With PET-OMat-S (machine-learned potential), we obtain for KSbTe2 (#160) a cell volume (hexagonal axes, 12 atoms) of 441.7 Å³.
Calculations on Ti3Cu2O (#213) with MACE-MPA-0 (machine-learned potential) yield a cell volume (24 atoms) of 309.8 Å³ and a volume per atom of 12.91 Å³.
With TM, we obtain for NiAsS (#31) a cell volume V (Z = 2) of 91.98 Å³.
Calculations on PrBi2AuO4 (#123) with r2SCAN+rVV10 yield a unit cell volume of 139.3 Å³ and a number of formula units Z of 1.
Calculations on NbTiMoS6 (P3m1) with HSE06+D3(BJ) yield a conventional cell volume of 156.5 Å³ and a number of atoms in the cell of 9.
Calculations on Cu3Zn (#187) with MACE-MPA-0 (machine-learned potential) yield a unit cell volume of 50.27 Å³ and a number of atoms in the cell of 4.
With DFT (r2SCAN), we obtain for Mn5Al6 (#71) (remark: doubtful) a cell volume V of 311.8 Å³ and a number of formula units Z of 2.
Calculations on CrO2 (P41212) with r2SCAN+U yield a volume of the conventional unit cell (Z = 4) of 182.8 Å³.